Simulation summary

compound  space group  functional  remark  atomic volume [A^3/atom]
NaAs  #14  r2SCAN  -  23
RuNi4  #71  PET-OMat-S (machine-learned potential)  -  11
La4CoN  #12  r2SCAN+rVV10  -  28
Bi3Mn2Sb3O14  R-3m  r2SCAN+U  -  13
Li2MgTiO4  #5  r2SCAN  -  9
K3NpSn2S6  #12  r2SCAN+rVV10  -  26
Sc4SSeTe4  #8  optB88-vdW  -  28
W2Co3Ag3  #38  EAM (force field)  -  15
ZnV3O(PO4)3  #4  r2SCAN+U  -  12
SrNiRhAs2  #129  r2SCAN  -  18
BaAl2Sb4  #12  r2SCAN+rVV10  -  34
BaMn2Sb2  #139  PBEsol  not the ground state  25
TbNiGe  #62  r2SCAN  -  18
La2FeNiSi4  #38  r2SCAN  -  18
Pt4Au3Sn  I4/mmm  r2SCAN+rVV10  -  16
ZnBe31O32  #156  r2SCAN  -  7